First-principles data

Hg<sub>3</sub>Se<sub>2</sub>Te (Cc) / r2SCAN+rVV10 / electron occupation of the 4p subshell per selenium atom: 4.9 / occupied Se 4p band centre relative to E<sub>F</sub>: -2.74 eV
CoIIn<sub>2</sub>O<sub>8</sub> (Cmmm) / r2SCAN / electron occupation of the 3d subshell per cobalt atom: 6.9 / Co 3d-band center vs. VBM (occupied states): -3.30 eV / electron occupation of the 5s subshell per indium atom: 0.5 / In 5s-band center vs. VBM (occupied states): -5.62 eV / electron occupation of the 5p subshell per indium atom: 0.7 / In 5p-band center vs. VBM (occupied states): -4.14 eV
Cr<sub>3</sub>Cu<sub>2</sub>NbS<sub>8</sub> (C2) / r2SCAN / electron occupation of the 3d subshell per copper atom: 9.6 / occupied Cu 3d band centre relative to E<sub>F</sub>: -2.27 eV / electron occupation of the 3d subshell per chromium atom: 4.7 / occupied Cr 3d band centre relative to E<sub>F</sub>: -2.62 eV / electron occupation of the 4d subshell per niobium atom: 3.7 / electron occupation of the 3p subshell per sulfur atom: 4.7
ordered ScGa<sub>1.5</sub>Al<sub>1.5</sub> (Pmmm) / r2SCAN / electron occupation of the 3p subshell per aluminum atom: 2.1 / occupied Al 3p band centre relative to E<sub>F</sub>: -3.98 eV
LiLuSe2 (R-3m) / r2SCAN / electron occupation of the 5d subshell per lutetium atom: 1.9 / electron occupation of the 4f subshell per lutetium atom: 14 / Lu 4f-band center vs. VBM (occupied states): -4.28 eV / electron occupation of the 4p subshell per selenium atom: 4.9 / Se 4p-band center vs. VBM (occupied states): -2.03 eV
Li2Ti2(PO4)3 (Pbcn) / r2SCAN+U / electron occupation of the 3d subshell per titanium atom: 2.0 / Ti 3d-band center vs. VBM (occupied states): -5.19 eV / electron occupation of the 3p subshell per phosphorus atom: 1.0 / P 3p-band center vs. VBM (occupied states): -7.89 eV / electron occupation of the 2p subshell per oxygen atom: 5.1 / O 2p-band center vs. VBM (occupied states): -5.59 eV
La<sub>6</sub>O<sub>12</sub>Te (R-3) / r2SCAN / electron occupation of the 5p subshell per tellurium atom: 1.3 / Te 5p-band center vs. VBM (occupied states): -4.70 eV / electron occupation of the 2p subshell per oxygen atom: 4.8 / O 2p-band center vs. VBM (occupied states): -1.39 eV
ScPt2Ge (P63/mmc) / r2SCAN / electron occupation of the 4p subshell per germanium atom: 3.0 / occupied Ge 4p band centre relative to E<sub>F</sub>: -4.17 eV
AlLa<sub>2</sub>Zn<sub>2</sub> (C2/m) / r2SCAN / electron occupation of the 3p subshell per aluminum atom: 2.6 / occupied Al 3p band centre relative to E<sub>F</sub>: -1.90 eV
AgAuIn<sub>3</sub>IrY<sub>3</sub> (P-6) / r2SCAN / electron occupation of the 4d subshell per yttrium atom: 2.1 / occupied Y 4d band centre relative to E<sub>F</sub>: -2.36 eV / electron occupation of the 5d subshell per iridium atom: 8.1 / occupied Ir 5d band centre relative to E<sub>F</sub>: -2.44 eV / electron occupation of the 4d subshell per silver atom: 9.7 / occupied Ag 4d band centre relative to E<sub>F</sub>: -5.52 eV
AlFe<sub>8</sub>NbTa<sub>2</sub> (P3m1) / r2SCAN / electron occupation of the 3p subshell per aluminum atom: 2.6 / occupied Al 3p band centre relative to E<sub>F</sub>: -3.72 eV
BaSn<sub>3</sub>Y (Cmcm) / r2SCAN / electron occupation of the 5p subshell per barium atom: 6.0 / occupied Ba 5p band centre relative to E<sub>F</sub>: -14.12 eV / electron occupation of the 4d subshell per yttrium atom: 2.0 / occupied Y 4d band centre relative to E<sub>F</sub>: -2.08 eV / electron occupation of the 5s subshell per tin atom: 1.5 / occupied Sn 5s band centre relative to E<sub>F</sub>: -7.50 eV
Zr4AgAuC2 (Amm2) / r2SCAN / electron occupation of the 4d subshell per zirconium atom: 2.9 / occupied Zr 4d band centre relative to E<sub>F</sub>: -2.45 eV / electron occupation of the 4d subshell per silver atom: 9.7 / occupied Ag 4d band centre relative to E<sub>F</sub>: -5.10 eV / electron occupation of the 5d subshell per gold atom: 9.6 / occupied Au 5d band centre relative to E<sub>F</sub>: -4.79 eV
Li<sub>4</sub>O<sub>12</sub>Te<sub>3</sub>V (P2) / r2SCAN / electron occupation of the 3d subshell per vanadium atom: 2.9 / V 3d-band center vs. VBM (occupied states): -3.56 eV / electron occupation of the 5s subshell per tellurium atom: 1.0 / Te 5s-band center vs. VBM (occupied states): -10.25 eV / electron occupation of the 5p subshell per tellurium atom: 1.4 / Te 5p-band center vs. VBM (occupied states): -6.54 eV
Sr3Pd2Ag9 (Immm) / r2SCAN / electron occupation of the 4d subshell per palladium atom: 9.6 / occupied Pd 4d band centre relative to E<sub>F</sub>: -2.29 eV / electron occupation of the 4d subshell per silver atom: 9.9 / occupied Ag 4d band centre relative to E<sub>F</sub>: -4.81 eV
Ge<sub>5</sub>Ho<sub>2</sub>Rh<sub>3</sub> (Ibam) / r2SCAN / electron occupation of the 5d subshell per holmium atom: 2.1 / occupied Ho 5d band centre relative to E<sub>F</sub>: -2.88 eV / electron occupation of the 4d subshell per rhodium atom: 8.4 / occupied Rh 4d band centre relative to E<sub>F</sub>: -3.15 eV / electron occupation of the 4s subshell per germanium atom: 1.3 / occupied Ge 4s band centre relative to E<sub>F</sub>: -9.26 eV
Ba<sub>8</sub>CaSr<sub>2</sub> (C2/m) / r2SCAN / electron occupation of the 5p subshell per barium atom: 6.0 / occupied Ba 5p band centre relative to E<sub>F</sub>: -14.70 eV
H<sub>3</sub>O<sub>8</sub>TiY<sub>3</sub> (P2<sub>1</sub>/m) / r2SCAN / electron occupation of the 4d subshell per yttrium atom: 1.1 / Y 4d-band center vs. VBM (occupied states): -2.35 eV / electron occupation of the 3d subshell per titanium atom: 2.0 / Ti 3d-band center vs. VBM (occupied states): -2.54 eV / electron occupation of the 2p subshell per oxygen atom: 4.9 / O 2p-band center vs. VBM (occupied states): -1.86 eV
CGaMoNb (P6<sub>3</sub>mc) / r2SCAN / electron occupation of the 4d subshell per niobium atom: 4.1 / occupied Nb 4d band centre relative to E<sub>F</sub>: -3.48 eV / electron occupation of the 4d subshell per molybdenum atom: 5.1 / occupied Mo 4d band centre relative to E<sub>F</sub>: -3.50 eV / electron occupation of the 4s subshell per gallium atom: 1.1 / occupied Ga 4s band centre relative to E<sub>F</sub>: -6.76 eV
Lu<sub>3</sub>O<sub>24</sub>Y<sub>13</sub> (P1) / r2SCAN / electron occupation of the 2p subshell per oxygen atom: 4.9 / O 2p-band center vs. VBM (occupied states): -1.54 eV
Ba<sub>2</sub>BiSnTe<sub>5</sub> (Cmc2<sub>1</sub>) / r2SCAN+rVV10 / electron occupation of the 5p subshell per barium atom: 6.0 / occupied Ba 5p band centre relative to E<sub>F</sub>: -14.11 eV / electron occupation of the 6s subshell per bismuth atom: 2.0 / occupied Bi 6s band centre relative to E<sub>F</sub>: -11.64 eV / electron occupation of the 6p subshell per bismuth atom: 2.5 / electron occupation of the 5s subshell per tin atom: 1.6
Ca8AsP3I4 (R-3m) / r2SCAN+rVV10 / electron occupation of the 4s subshell per arsenic atom: 1.8 / As 4s-band center vs. VBM (occupied states): -8.93 eV / electron occupation of the 4p subshell per arsenic atom: 5.0 / As 4p-band center vs. VBM (occupied states): -0.69 eV / electron occupation of the 3p subshell per phosphorus atom: 5.0 / P 3p-band center vs. VBM (occupied states): -0.81 eV
Eu2OsH6 (Fm-3m) / r2SCAN / electron occupation of the 1s subshell per hydrogen atom: 1.1 / H 1s-band center vs. VBM (occupied states): -5.65 eV
Ac<sub>2</sub>FeMgO<sub>6</sub> (C2/m) / r2SCAN+U / electron occupation of the 3d subshell per iron atom: 5.6 / Fe 3d-band center vs. VBM (occupied states): -5.95 eV / electron occupation of the 6d subshell per actinium atom: 1.1 / Ac 6d-band center vs. VBM (occupied states): -3.06 eV / electron occupation of the 5f subshell per actinium atom: 0.4 / Ac 5f-band center vs. VBM (occupied states): -2.70 eV
S<sub>2</sub>Sn (P6<sub>3</sub>/mmc) / r2SCAN+rVV10 / electron occupation of the 5s subshell per tin atom: 1.2 / Sn 5s-band center vs. VBM (occupied states): -7.42 eV / electron occupation of the 5p subshell per tin atom: 2.0 / electron occupation of the 3p subshell per sulfur atom: 4.5 / S 3p-band center vs. VBM (occupied states): -1.78 eV
Ba<sub>6</sub>Co<sub>3</sub>Cu<sub>6</sub>O<sub>22</sub>Y<sub>3</sub> (P2/m) / r2SCAN+U / electron occupation of the 5p subshell per barium atom: 5.9 / occupied Ba 5p band centre relative to E<sub>F</sub>: -11.00 eV / electron occupation of the 4d subshell per yttrium atom: 1.2 / occupied Y 4d band centre relative to E<sub>F</sub>: -3.21 eV / electron occupation of the 3d subshell per copper atom: 9.2 / occupied Cu 3d band centre relative to E<sub>F</sub>: -3.78 eV
GeNa<sub>2</sub>O<sub>6</sub>U (P4<sub>2</sub>/m) / r2SCAN / electron occupation of the 6d subshell per uranium atom: 1.7 / U 6d-band center vs. VBM (occupied states): -3.04 eV / electron occupation of the 5f subshell per uranium atom: 2.5 / U 5f-band center vs. VBM (occupied states): -1.58 eV / electron occupation of the 4s subshell per germanium atom: 0.6 / Ge 4s-band center vs. VBM (occupied states): -6.35 eV
AlCo<sub>3</sub>Fe<sub>5</sub>Zr<sub>3</sub> (R3m) / r2SCAN / electron occupation of the 4d subshell per zirconium atom: 3.2 / occupied Zr 4d band centre relative to E<sub>F</sub>: -2.43 eV / electron occupation of the 3d subshell per iron atom: 6.8 / occupied Fe 3d band centre relative to E<sub>F</sub>: -2.49 eV / electron occupation of the 3d subshell per cobalt atom: 7.8 / occupied Co 3d band centre relative to E<sub>F</sub>: -2.48 eV
Ba<sub>2</sub>Pd<sub>4</sub>Si<sub>3</sub> (Cmce) / r2SCAN / electron occupation of the 5p subshell per barium atom: 5.9 / occupied Ba 5p band centre relative to E<sub>F</sub>: -13.54 eV / electron occupation of the 4d subshell per palladium atom: 9.4 / occupied Pd 4d band centre relative to E<sub>F</sub>: -3.47 eV / electron occupation of the 3p subshell per silicon atom: 3.1 / occupied Si 3p band centre relative to E<sub>F</sub>: -3.10 eV
O<sub>2</sub>SScY (P4mm) / r2SCAN / electron occupation of the 4d subshell per yttrium atom: 1.3 / Y 4d-band center vs. VBM (occupied states): -2.89 eV / electron occupation of the 3d subshell per scandium atom: 1.3 / Sc 3d-band center vs. VBM (occupied states): -2.95 eV / electron occupation of the 2p subshell per oxygen atom: 4.9 / O 2p-band center vs. VBM (occupied states): -2.83 eV
C<sub>6</sub>H<sub>14</sub>Cl<sub>2</sub>Na<sub>2</sub>O<sub>9</sub>S<sub>2</sub> (C2/c) / r2SCAN+rVV10 / electron occupation of the 3p subshell per sulfur atom: 1.5 / S 3p-band center vs. VBM (occupied states): -5.97 eV / electron occupation of the 3p subshell per chlorine atom: 5.2 / Cl 3p-band center vs. VBM (occupied states): -1.81 eV
Al<sub>7</sub>Co<sub>2</sub>Y<sub>3</sub> (R-3m) / r2SCAN / electron occupation of the 4d subshell per yttrium atom: 2.2 / occupied Y 4d band centre relative to E<sub>F</sub>: -1.96 eV / electron occupation of the 3d subshell per cobalt atom: 7.9 / occupied Co 3d band centre relative to E<sub>F</sub>: -2.06 eV / electron occupation of the 3p subshell per aluminum atom: 2.3 / occupied Al 3p band centre relative to E<sub>F</sub>: -3.19 eV